First-principles data

* O1-LiTiS2: MACE-MPA-0 (machine-learned potential) unit cell volume 63.94 Å³, number of atoms in the cell 4
* WC-type MoN: DFT-LDA unit cell volume (Z = 1) 19.58 Å³, volume per atom 9.788 Å³
* Si1 Sn1 in Pm-3m, cubic: PET-OMat-S (machine-learned potential) unit cell volume (2 atoms) 43.05 Å³
* FrBiF6 in R-3: rVV10 unit cell volume (hexagonal axes, Z = 3) 453.4 Å³
* Lu3HfPd4 in Cm: MACE-MPA-0 (machine-learned potential) unit cell volume (16 atoms) 331.7 Å³
* Ni6 Si6 Zr1 in P6/mmm, hexagonal: MACE-MPA-0 (machine-learned potential) unit cell volume 159.0 Å³, number of atoms in the cell 13
* TaWCo6 in P-6m2: SCAN unit cell volume 90.12 Å³, number of formula units Z 1, volume per atom 11.27 Å³
* Al1 Bi1 O6 Zn2 in R3, rhombohedral: MACE-MPA-0 (machine-learned potential) unit cell volume (hexagonal axes) 339.7 Å³, number of formula units Z 3
* Au1 Pd6 Pt1 in P4/mmm, tetragonal: EAM (force field) unit cell volume (8 atoms) 119.5 Å³
* Bi6 C14 Cs1 Na1 in P6, hexagonal: r2SCAN+rVV10 unit cell volume 440.9 Å³, number of atoms in the cell 22
* F5 Ga1 Mn1 in C2/c, monoclinic: r2SCAN+rVV10 unit cell volume (Z = 4) 350.8 Å³
* TcN in Im-3: r2SCAN meta-GGA unit cell volume 531.4 Å³, number of formula units Z 24
* LaLuNb2O8 in I-4: r2SCAN+D3(BJ)-ATM unit cell volume (24 atoms) 309.5 Å³
* Rb2LiAs in Cmcm: PET-MAD-S 1.6+D3(BJ) (machine-learned potential) unit cell volume (Z = 4) 526.0 Å³, volume per atom 32.87 Å³
* Ca3 Pt1 Sr1 in Pm-3m, cubic: DFT (PBEsol) unit cell volume (Z = 1) 179.7 Å³, volume per atom 35.94 Å³
* B9 Ba1 Li1 O15 in R3c, rhombohedral: r2SCAN meta-GGA unit cell volume (hexagonal axes, 156 atoms) 1788 Å³